Computed values

AlInO₃ in P6₃/mmc by PET-OMAD-S (machine-learned potential) → conventional cell volume (Z = 2) 109.4 Å³
Cl₅CrFLa in I4mm by r²SCAN → volume of the conventional unit cell 484.9 Å³, number of formula units Z 2
SSeZr₄ in P-6m2 by SOGGA → cell volume V 121.6 Å³, number of formula units Z 1
Ag₂CaSe₂ in P-3m1 by r²SCAN → conventional cell volume (5 atoms) 115.8 Å³
W (tungsten) by SevenNet-0 (machine-learned potential) → cell volume (2 atoms) 32.46 Å³, volume per atom 16.23 Å³
GeI₆Mn₂ in P-31m by r2SCAN+U+rVV10 → unit cell volume (Z = 1) 310.8 Å³, volume per atom 34.53 Å³
cubic perovskite CaFeO3 in Pm-3m by WC → volume of the conventional unit cell (Z = 1) 52.08 Å³
Gd3Hg4Ge in I4/mcm by PBE+U → conventional cell volume 811.8 Å³, number of formula units Z 4